Computed values

1. BInN₂ (P4̄m2), -3% biaxial strain parallel to (001), zero out-of-plane strain: DFT-PBEsol (remark: without LO-TO splitting) highest Γ-point phonon frequency 936 cm-1